Calculated properties

Crystal  Space group  Functional  Result
Rb₂VSeCl₅  I4mm, tetragonal  HSE06 hybrid DFT  cell volume (Z = 2) 520.8 Å³
AlInN2  P4/mmm  SevenNet-0 (machine-learned potential)  cell volume 44.96 Å³; number of formula units Z 1
W₃CrO₁₂  Pmmm, orthorhombic  MACE-MPA-0 (machine-learned potential)  cell volume V 224.3 Å³; number of formula units Z 1; volume per atom 14.02 Å³
MnPdPt₄As  P4/mmm, tetragonal  r2SCAN meta-GGA  volume of the conventional unit cell (Z = 1) 110.2 Å³
NiAs-type zirconium monotelluride  -  DFT (PBEsol)  cell volume V 92.07 Å³; number of formula units Z 2
ZnAl₇  P4/mmm, tetragonal  PET-OMAD-S (machine-learned potential)  volume of the unit cell 128.2 Å³; number of atoms in the cell 8; volume per atom 16.02 Å³
TiV4CuBi2  I4/mcm  DFT (PBE)  unit-cell volume 544.3 Å³; number of formula units Z 4
InGa₃N₃As  Cm, monoclinic  HISS  cell volume V 233.9 Å³; number of formula units Z 2
EuIn₁₅Te₇Se₁₆I  P1, triclinic  r2SCAN+rVV10  cell volume (40 atoms) 1362 Å³
CsRb2KH4  Cmmm  HSE06 hybrid DFT  unit-cell volume 439.1 Å³; number of atoms in the cell 16
BeScAlSe₄  I4̄, tetragonal  DFT-LDA  volume of the unit cell (Z = 2) 326.7 Å³
orthorhombic erbium chromite  -  r2SCAN+U  unit-cell volume (20 atoms) 214.6 Å³